DFT results

1. Bi2SnSe4 (R-3m), electrons in the conduction band: HSE06+SOC highest power factor over relaxation time (300 K) 1.6 ×10¹⁰ W/(m K² s), highest power factor over relaxation time (600 K) 4.5 ×10¹⁰ W/(m K² s), highest power factor over relaxation time (900 K) 12 ×10¹⁰ W/(m K² s)
2. ZrS2 (P63mc), p-type conduction: r²SCAN+SOC (remark: The undoped crystal's own electrons and holes change the coefficient by 10 μV/K or more up to 10¹⁸ per cm³ at 900 K, and the second set's often at heavier doping and lower temperature too. Those values hang on the gap, and on giving electrons and holes the same relaxation time. r2SCAN usually makes a gap too narrow. HSE06 gives these bands a gap of 1.77 eV) highest power factor over relaxation time (300 K) 12 ×10¹⁰ W/(m K² s), highest power factor over relaxation time (900 K) 55 ×10¹⁰ W/(m K² s)
3. Sr2ZnBiP (P21/m), p-type conduction: HSE06+SOC highest power factor over relaxation time (300 K) 2.8 ×10¹⁰ W/(m K² s), highest power factor over relaxation time (600 K) 7.9 ×10¹⁰ W/(m K² s), highest power factor over relaxation time (900 K) 14 ×10¹⁰ W/(m K² s)
4. CaTi4(PO4)6 (R-3), electrons in the conduction band: r²SCAN+SOC (remark: The electrons are so heavy that they may hop rather than move in bands, which the calculation assumes) highest power factor over relaxation time (300 K) 3.1 ×10¹⁰ W/(m K² s), highest power factor over relaxation time (600 K) 3.1 ×10¹⁰ W/(m K² s), highest power factor over relaxation time (900 K) 3.1 ×10¹⁰ W/(m K² s)
5. LiTa3O8 (C2/c), electrons in the conduction band: r²SCAN+SOC highest power factor over relaxation time (300 K) 10 ×10¹⁰ W/(m K² s), highest power factor over relaxation time (600 K) 21 ×10¹⁰ W/(m K² s), highest power factor over relaxation time (900 K) 25 ×10¹⁰ W/(m K² s)
6. Cs2NiF6 (Fm-3m), p-type conduction: r²SCAN+U+SOC (remark: The holes are so heavy that they may hop rather than move in bands, which the calculation assumes) highest power factor over relaxation time (300 K) 11 ×10¹⁰ W/(m K² s), highest power factor over relaxation time (600 K) 12 ×10¹⁰ W/(m K² s), highest power factor over relaxation time (900 K) 12 ×10¹⁰ W/(m K² s)
7. SrCu2O4 (I41/a), electrons: HSE06+SOC highest power factor over relaxation time (300 K) 7.0 ×10¹⁰ W/(m K² s), highest power factor over relaxation time (600 K) 14 ×10¹⁰ W/(m K² s), highest power factor over relaxation time (900 K) 18 ×10¹⁰ W/(m K² s)
8. Sr2Ca2P2O (I4/mmm), electrons in the conduction band: HSE06+SOC highest power factor over relaxation time (300 K) 2.9 ×10¹⁰ W/(m K² s), highest power factor over relaxation time (600 K) 7.6 ×10¹⁰ W/(m K² s), highest power factor over relaxation time (900 K) 13 ×10¹⁰ W/(m K² s)
9. CaAu2F8 (I422), p-type conduction: HSE06+SOC highest power factor over relaxation time (300 K) 20 ×10¹⁰ W/(m K² s), highest power factor over relaxation time (600 K) 30 ×10¹⁰ W/(m K² s), highest power factor over relaxation time (900 K) 32 ×10¹⁰ W/(m K² s)
10. Ag2CdSiTe3S (Cm), p-type conduction: r²SCAN+SOC (remark: The undoped crystal's own electrons and holes change the coefficient by 10 μV/K or more up to 10¹⁹ per cm³ at 900 K, and the second set's often at heavier doping and lower temperature too. Those values hang on the gap, and on giving electrons and holes the same relaxation time. r2SCAN usually makes a gap too narrow. HSE06 gives these bands a gap of 1.13 eV) highest power factor over relaxation time (with a coefficient of at least 100 microvolt per K, 300 K) 8.8 ×10¹⁰ W/(m K² s)
11. Rb3TlO3 (P21/c), p-type conduction: r²SCAN+SOC (remark: The holes are so heavy that they may hop rather than move in bands, which the calculation assumes) highest power factor over relaxation time (600 K) 1.8 ×10¹⁰ W/(m K² s), highest power factor over relaxation time (900 K) 1.8 ×10¹⁰ W/(m K² s)
12. KReO4 (I41/a), electrons: HSE06+SOC highest power factor over relaxation time (300 K) 5.9 ×10¹⁰ W/(m K² s), highest power factor over relaxation time (600 K) 11 ×10¹⁰ W/(m K² s), highest power factor over relaxation time (900 K) 13 ×10¹⁰ W/(m K² s)
13. ordered Hf0.5Ti0.5S3 (Pm), p-type conduction: HSE06+SOC highest power factor over relaxation time (300 K) 9.9 ×10¹⁰ W/(m K² s), highest power factor over relaxation time (600 K) 29 ×10¹⁰ W/(m K² s), highest power factor over relaxation time (900 K) 50 ×10¹⁰ W/(m K² s)
14. Sc2WO6 (P321), holes: r²SCAN+SOC (remark: The holes are so heavy that they may hop rather than move in bands, which the calculation assumes) highest power factor over relaxation time (300 K) 11 ×10¹⁰ W/(m K² s), highest power factor over relaxation time (600 K) 13 ×10¹⁰ W/(m K² s), highest power factor over relaxation time (900 K) 14 ×10¹⁰ W/(m K² s)
15. Cu2InBSe4 (I-4), electrons: r²SCAN+SOC highest power factor over relaxation time (with a coefficient of at least 100 microvolt per K, 300 K) 1.3 ×10¹⁰ W/(m K² s), highest power factor over relaxation time (with a coefficient of at least 100 microvolt per K, 600 K) 3.6 ×10¹⁰ W/(m K² s), highest power factor over relaxation time (with a coefficient of at least 100 microvolt per K, 900 K) 13 ×10¹⁰ W/(m K² s)
16. SmIrSi3 (I4mm), electrons in the conduction band: r²SCAN+SOC (remark: The undoped crystal's own electrons and holes change the coefficient by 10 μV/K or more up to 10²¹ per cm³ at 300 K, up to 10²¹ at 600 K and up to 10²¹ at 900 K, and the second set's often at heavier doping and lower temperature too. Those values, of which some even have their sign reversed, hang on the overlap, and on giving electrons and holes the same relaxation time. In the DFT code and without spin-orbit coupling, HSE06 gives these bands no gap) highest power factor over relaxation time (300 K) 0.00020 ×10¹⁰ W/(m K² s)